Calculated properties

crystal	symmetry	method	result
Ti2IrCu	Fm-3m, #225	r²SCAN	average Bader volume per Ti atom 9.6 Å^3; average Bader volume per Ir atom 24.7 Å^3; average Bader volume per Cu atom 14.4 Å^3
C16H32CuN14O6	P-1	r2SCAN+rVV10	average Bader volume per Cu atom 10.5 Å^3; average Bader volume per C atom 7.5 Å^3; average Bader volume per O atom 18.7 Å^3; average Bader volume per N atom 12.5 Å^3; average Bader volume per H atom 5.0 Å^3
Na2Ta2SeS3	P3m1, #156	r²SCAN	average Bader volume per Na atom 8.8 Å^3; average Bader volume per Ta atom 14.1 Å^3; average Bader volume per Se atom 26.8 Å^3; average Bader volume per S atom 24.5 Å^3
Na2Ag3Zn	R-3m, #166	r²SCAN	average Bader volume per Na atom 9.8 Å^3; average Bader volume per Ag atom 26.4 Å^3; average Bader volume per Zn atom 20.4 Å^3
Li2EuGeSe4	I-42m, #121	r²SCAN	average Bader volume per Li atom 4.0 Å^3; average Bader volume per Eu atom 21.8 Å^3; average Bader volume per Ge atom 14.7 Å^3; average Bader volume per Se atom 36.3 Å^3
PbMoCl6	C2/c, #15	r2SCAN+U+rVV10	average Bader volume per Pb atom 23.1 Å^3; average Bader volume per Mo atom 12.2 Å^3; average Bader volume per Cl atom 28.3 Å^3
CrMnRuSi	F-43m, #216	r²SCAN	average Bader volume per Cr atom 10.7 Å^3; average Bader volume per Mn atom 10.3 Å^3; average Bader volume per Si atom 13.2 Å^3
FePtPaO6	P-31c, #163	r2SCAN+U	average Bader volume per Fe atom 8.0 Å^3; average Bader volume per Pt atom 12.4 Å^3; average Bader volume per Pa atom 15.3 Å^3; average Bader volume per O atom 12.0 Å^3
Ba5SnBi2	Pnma, #62	r2SCAN+rVV10	average Bader volume per Ba atom 33.7 Å^3; average Bader volume per Sn atom 58.6 Å^3; average Bader volume per Bi atom 61.9 Å^3
Ba2Cu2PaSe5	C2/m	r2SCAN+rVV10	average Bader volume per Ba atom 26.6 Å^3; average Bader volume per Cu atom 14.5 Å^3; average Bader volume per Pa atom 21.0 Å^3; average Bader volume per Se atom 31.3 Å^3
NaLi2CoF6	P1	r2SCAN+U	average Bader volume per Na atom 7.7 Å^3; average Bader volume per Li atom 3.0 Å^3; average Bader volume per Co atom 7.3 Å^3; average Bader volume per F atom 14.4 Å^3
GeB3	Imma, #74	r²SCAN	average Bader volume per Ge atom 18.1 Å^3; average Bader volume per B atom 8.2 Å^3
TaNiZn	Pmma, #51	r²SCAN	average Bader volume per Ta atom 14.6 Å^3; average Bader volume per Ni atom 12.9 Å^3; average Bader volume per Zn atom 14.2 Å^3
ordered ZnTe0.5S0.5	P-4m2, #115	r²SCAN	average Bader volume per Zn atom 15.0 Å^3; average Bader volume per Te atom 37.5 Å^3; average Bader volume per S atom 27.9 Å^3
La2Mg4FeCu	Amm2, #38	r²SCAN	average Bader volume per La atom 28.0 Å^3; average Bader volume per Mg atom 13.3 Å^3; average Bader volume per Fe atom 41.9 Å^3; average Bader volume per Cu atom 37.0 Å^3
Ca2ScAu2	P4/mbm	r²SCAN	average Bader volume per Ca atom 14.6 Å^3; average Bader volume per Sc atom 21.7 Å^3; average Bader volume per Au atom 36.7 Å^3